DFT results

formula	method	result
cubic CoSi(110)/B2 YAg(110)	r²SCAN+rVV10	work of separation (WoS) 2.95 J/m²; minimum atom–atom distance between film and substrate 2.56 Å; work function of CoSi minus that of YAg 1.73 eV
trigonal Te(10-10)/tetragonal Pb2ZrTiO6(110) [perovskite (100)]	r²SCAN+rVV10	work of separation (WoS) 0.44 J/m²; minimum atom–atom distance between film and substrate 2.81 Å